| compound | space group | functional | electrons per atom (filled shells, Y 4d) | electrons per atom (filled shells, Sc 3d) | band centre from the Fermi level (filled shells, Sc 3d) [eV] | electrons per atom (filled shells, Se 4p) | band centre from the Fermi level (filled shells, Se 4p) [eV] |
|---|---|---|---|---|---|---|---|
| YSc2Se3 | Immm | r2SCAN | 2.3 | 2.0 | -3.10 | 4.7 | -5.27 |